First-principles data

According to HSE06, on the structure from r²SCAN+U, maricite-type VMnAgO$_{4}$ has an electronic permittivity of 4.59.
According to r²SCAN+rVV10, orthorhombic C$_{4}$H$_{8}$N$_{2}$O$_{4}$ (Pbca, no. 61) has an electron density of states mass of 3.1 m_e, an effective density of conduction states at 300 K of 1.4e+20 per cm³, a distance to the next conduction band of 0.00 eV, a hole mass of 3.3 m_e, a hole density of states mass of 3.6 m_e and an effective density of valence states at 300 K of 1.7e+20 per cm³.
At the evGW@r²SCAN level, trigonal Cd$_{2}$Hg$_{2}$S$_{3}$Se (P3m1, no. 156) shows a computed smallest direct gap of 0.770 eV.
According to r²SCAN+rVV10, PbSiO4 (I41/amd) has a density of 7.20 g/cm³, an energy above competing phases of 116 meV/atom and a cohesive energy of 5.15 eV/atom.
According to r2SCAN meta-GGA, tetragonal trisodium phosphate (I$\bar{4}$2m, no. 121) has a hydrostatic piezoelectric coefficient of 0.0 pC/N, a largest piezoelectric shear coefficient of 25.0 pC/N and a largest coupling of a shear thickness vibration of 17.8 %.
According to r2SCAN meta-GGA, hexagonal titanium monotelluride (P6$_{3}$/mmc, no. 194) has a strongest Raman line of 120 cm-1.
According to DFT (PBEsol), tetragonal Zn$_{4}$CdS$_{4}$Se (I$\bar{4}$m2, no. 119) has a lowest optical phonon at the zone centre (negative if imaginary) of 51.00 cm⁻¹, a mean electronic relative permittivity of 6.439, a long-wavelength refractive index (mean over directions) of 2.538 and a birefringence (extraordinary less ordinary index) of 0.006.
At the r2SCAN meta-GGA level, hexagonal LiSrSb (P6$_{3}$/mmc, no. 194) shows a computed band gap of 1.23 eV.
At the dielectric-dependent PBE0 level, Sc$_{0.8}$Ta$_{0.2}$O$_{1.7}$ in contact with InAs (remark: a learned potential made the glass; this method failed its lab check) shows a computed insulator gap of 5.807 eV.
According to r2SCAN meta-GGA, orthorhombic Cd$_{2}$SeO$_{3}$F$_{2}$ (Pnma, no. 62) (temperature: 300 K) has a lattice thermal conductivity of 1.9 W/(m K), an isotopically pure lattice thermal conductivity of 1.9 W/(m K), a lattice thermal conductivity in 100 nm grains of 1.4 W/(m K), a lattice thermal diffusivity of 0.81 mm²/s, an isochoric heat capacity of 2.29 MJ/(m³ K) and a heat capacity weighted anharmonic linewidth percent of frequency of 4.0.
According to r2SCAN meta-GGA, tetragonal Pt$_{2}$La$_{3}$Si$_{2}$N$_{3}$ (I4/mmm, no. 139) (remark: metallic, and in good metals electrons carry most of the heat) has a bulk over shear modulus of 2.21, a longitudinal sound speed of 5.26 km/s, a transverse sound speed of 2.80 km/s, a mean sound speed of 3.12 km/s, a Debye temperature of 360 K and a minimum lattice thermal conductivity of 0.91 W/(m K).
According to r2SCAN meta-GGA, NdAu2In (Fm-3m) has an interband ε2 (3 eV) of 8.2 and an interband ε2 (5 eV) of 6.3.
According to r²SCAN+rVV10, La4SbAs2S (Imma) has a unscreened plasma energy of free electrons of 3.20 eV, a lowest plasmon of 0.98 eV, a width of clear window above plasmon of 0.27 eV, a sunlight absorbed by an opaque piece of 67 %, a daylight through a 10 nm film of 48 % and a width of hyperbolic range of 0.00 eV.
At the r²SCAN+rVV10 level, In(SeO₃)Cl (No. 61) shows an electrons per atom (filled shells, In 5s) of 0.6, a band centre from the valence band top (filled shells, In 5s) of -5.58 eV, an electrons per atom (filled shells, In 5p) of 0.8, a band centre from the valence band top (filled shells, In 5p) of -3.50 eV, an electrons per atom (filled shells, Se 4p) of 2.1 and a band centre from the valence band top (filled shells, Se 4p) of -4.62 eV.
At the r²SCAN+U level, trigonal NiBiTeO$_{6}$ (P$\bar{3}$1c, no. 163) shows a volume of 12.5 Å³ per atom.
At the r²SCAN with spin–orbit coupling level, Ag2SnF7 (C2/c) shows a spin magnetisation of 0.09 T.